Calculated properties

PBEsol gives GaIn3PSb3 [Pm, no. 6] a unit cell volume of 244.2 Å³ and a number of atoms in the cell of 8.

MACE-MPA-0 (machine-learned potential) predicts that AgBiO2 [R-3m, no. 166] has a unit cell volume (hexagonal axes) of 227.0 Å³ and a number of formula units Z of 3.

r2SCAN predicts that W2ReB12 [Cmcm] has a cell volume of 489.6 Å³ and a number of atoms in the cell of 60.

HSE06 predicts that Al4InIr5 [P4/mmm, no. 123] has a cell volume of 139.9 Å³ and a number of formula units Z of 1.

MACE-MPA-0 (machine-learned potential) gives SrPbZr2O6 [P4/mmm] a unit cell volume of 148.4 Å³, a number of formula units Z of 1 and a volume per atom of 14.84 Å³.

PBEsol predicts that wurtzite CSn has a cell volume V of 63.63 Å³ and a number of formula units Z of 2.

PBEsol gives CMo2P2Sr2 [C2/m, no. 12] a cell volume of 271.9 Å³ and a number of formula units Z of 2.

LDA gives ceria (CeO2) a unit cell volume (Z = 4) of 154.5 Å³.